First-principles data

Calculations on In substituting for Ge (5-fold site) in ThIr2Ge2 [Cmme] (1 in 12) with MACE-MPA-0 (machine-learned potential) yield an energy of substitution of 1.58 eV. With GGA-PBEsol, we obtain for Zn substituting for Ga (Zn_Ga) in La6AuGa [C2/m] (1 of 4 replaced) an energy of substitution of 0.52 eV. Calculations on Si substituting for Al in InAlAs2 [P3m1] (1 in 9) with r²SCAN (remark: doubtful) yield an energy of substitution of 2.10 eV. With SevenNet-l3i5 (machine-learned potential), we obtain for Nb substituting for Cr (Nb_Cr) in V4CrMn3 [P4/mmm] (1 of 4 replaced) an energy of substitution of 1.17 eV. Calculations on Se substituting for S (Se_S) (site 2 of 3) in Sr2Hf3S8 [C2/m] (1 of 16 replaced) with GGA-PBEsol yield an energy of substitution of 0.45 eV. Calculations on vanadium substituting for Cr in HfZrCr4 [F-43m] (1 of 16 replaced) with MACE-MPA-0 (machine-learned potential) yield an energy of substitution of 0.01 eV. With MACE-MPA-0+D3(BJ) (machine-learned potential), we obtain for Cl substituting for Se (Cl_Se) (site 2 of 5) in Ga7AlTe3Se5 [P3m1] (1 of 15 replaced) an energy of substitution of 0.08 eV. Calculations on Ta substituting for Hf (Ta_Hf) in HfIrRhSn [I-4m2] (1 of 8 replaced) with GGA-PBEsol yield an energy of substitution of 1.38 eV. With r²SCAN, we obtain for C substituting for N (next to 2 Mg, 3 Nb and 1 Sc) in MgScNb2N4 [P2/m] (1 in 16) (remark: doubtful: the cells may differ in a second way, such as a distortion that only some of them made, so their differences needn't come from the stated change) an energy of substitution of 1.53 eV. With vdW-DF, we obtain for Hf substituting for Sn in Cu2ZnSnSe4 [I-42m] (1 in 5) (remark: doubtful: it includes the strain energy of another functional's geometry) an energy of substitution of -2.28 eV. With GGA-PBEsol, we obtain for Cu substituting for Si (Cu_Si) in Sc5Si3 [P6_3/mcm] (1 of 12 replaced) an energy of substitution of 2.11 eV. With GGA-PBEsol, we obtain for Ag substituting for Nb (Ag_Nb) in L12 NbRu3 (1 of 8 replaced) (remark: doubtful) an energy of substitution of 3.10 eV. Calculations on Ga substituting for Cd (Ga_Cd) (site 1 of 3) in Cd3Zn3Se2Te4 [P3m1] (1 of 12 replaced) with HSE06 yield an energy of substitution of 1.11 eV. With r²SCAN, we obtain for Sn substituting for Ga (site 3 of 3) in InGa4Al3P8 [Pm] (1 in 8) (remark: doubtful) an energy of substitution of 1.93 eV. Calculations on P substituting for Te (P_Te) (site 1 of 2) in CsRbAg2ZrTe4 [P2] (1 of 16 replaced) with r²SCAN yield an energy of substitution of 1.75 eV. With HSE06, we obtain for Cd substituting for In (Cd_In) (next to 4 Sb) in In3NSb2 [I-4m2] (1 of 15 replaced) an energy of substitution of 0.46 eV. Calculations on Bi substituting for Te (Bi_Te) (site 2 of 4) in BaCu6SeTe6 [P2] (1 of 12 replaced) with LDA (remark: doubtful: it includes the strain energy of another functional's geometry) yield an energy of substitution of 0.85 eV. Calculations on Ru substituting for Zn (Ru_Zn) in B1 ZnO (1 of 27 replaced) with vdW-DF-cx (remark: doubtful: it includes the strain energy of another functional's geometry) yield an energy of substitution of 3.29 eV. Calculations on Zn substituting for In in Hf6In2S [Fm-3m] (1 in 8) with HSE06 (remark: doubtful: it includes the strain energy of another functional's geometry) yield an energy of substitution of 1.02 eV. With HSE06, we obtain for Sb substituting for Sn (Sb_Sn) (site 2 of 3) in Ir5Sn7 [I4mm] (1 of 21 replaced) (remark: doubtful: it includes the strain energy of another functional's geometry) an energy of substitution of -0.02 eV. Calculations on Nb substituting for Ta (site 1 of 2) in LaYTa2O8 [C2] (1 in 4) with MACE-MPA-0 (machine-learned potential) yield an energy of substitution of 0.93 eV. Calculations on Zn substituting for Al in MgY2Al [P4/mmm] (1 in 8) with GGA-PBEsol yield an energy of substitution of 0.41 eV. Calculations on Ta substituting for Np (Ta_Np) in NpAl2 [Fd-3m] (1 of 8 replaced) with MACE-MPA-0 (machine-learned potential) yield an energy of substitution of 0.38 eV. Calculations on a substitutional Ga dopant (Ga_Cu) in Cu (1 of 27 replaced) with OFR2 (remark: doubtful: it includes the strain energy of another functional's geometry) yield an energy of substitution of -0.48 eV. With rVV10, we obtain for N substituting for S (N_S) (site 2 of 4) in Zr2TiSnS8 [P2/m] (1 of 16 replaced) an energy of substitution of 1.74 eV. Calculations on Ga substituting for Al (Ga_Al) in WFe4Al [F-43m] (1 of 4 replaced) with r²SCAN yield an energy of substitution of 0.60 eV. With r2SCAN+SOC, we obtain for Sb substituting for Si (site 7 of 11) in Si11C3 [Cm] (1 in 33) (remark: doubtful: it includes the strain energy of another functional's geometry) an energy of substitution of 1.57 eV. With r²SCAN, we obtain for B substituting for Be (B_Be) in Li2BeSiTe4 [I-4] (1 of 4 replaced) an energy of substitution of 3.14 eV. Calculations on Cr substituting for Cu (Cr_Cu) in CuSiO3 [Pmma] (1 of 6 replaced) with r2SCAN+rVV10 (remark: not the ground state) yield an energy of substitution of -2.03 eV. With SOGGA, we obtain for Cd substituting for Zn (Cd_Zn) (10-fold site) in ZrCu2Zn10 [P-1] (1 of 20 replaced) (remark: doubtful: it includes the strain energy of another functional's geometry) an energy of substitution of 0.80 eV. With r2SCAN+rVV10, we obtain for Se substituting for Te (Se_Te) (3-fold site) in Sn2Te3 [R-3m] (1 of 21 replaced) an energy of substitution of -0.25 eV. Calculations on Pd substituting for Cd (Pd_Cd) in chalcopyrite CdSiAs2 (1 of 10 replaced) with MACE-MPA-0 (machine-learned potential) yield an energy of substitution of 0.15 eV.